Ca2CuAl3 (P63/mmc) was studied in r2SCAN, where its mean Bader charge (Ca) equals 1.28 e, its mean Bader charge (Cu) equals -1.31 e and its mean Bader charge (Al) equals -0.42 e.
monoclinic PtLa$_{2}$Na$_{2}$O$_{6}$ (C2) was studied in r2SCAN, where its mean Bader charge (Na) equals 0.87 e, its mean Bader charge (La) equals 2.11 e, its mean Bader charge (Pt) equals 1.46 e and its mean Bader charge (O) equals -1.24 e.
tetragonal InMg$_{3}$Ba$_{4}$ (P4/mmm) was studied in r2SCAN, where its mean Bader charge (Ba) equals 0.96 e, its mean Bader charge (Mg) equals -0.84 e and its mean Bader charge (In) equals -1.32 e.
Within r2SCAN+rVV10, orthorhombic AuFr$_{2}$As (Cmcm) is found to have a mean Bader charge (Fr) of 0.71 e, a mean Bader charge (Au) of -0.56 e and a mean Bader charge (As) of -0.85 e.
Within r2SCAN, FePd3Sb8 (R-3) is found to have a mean Bader charge (Fe) of 0.18 e, a mean Bader charge (Pd) of -0.52 e and a mean Bader charge (Sb) of 0.17 e.
Within r2SCAN, tetragonal AuLa$_{2}$O$_{4}$ (I4/mmm) is found to have a mean Bader charge (La) of 2.13 e, a mean Bader charge (Au) of 0.73 e and a mean Bader charge (O) of -1.25 e.
triclinic Fe$_{2}$V$_{4}$Zr$_{3}$ (P-1) was studied in r2SCAN, where its mean Bader charge (Zr) equals 1.14 e, its mean Bader charge (V) equals -0.15 e and its mean Bader charge (Fe) equals -1.41 e.
Within r2SCAN, tetragonal Pd$_{9}$Sc$_{2}$La (P4/mmm) is found to have a mean Bader charge (La) of 1.44 e, a mean Bader charge (Sc) of 1.67 e and a mean Bader charge (Pd) of -0.53 e.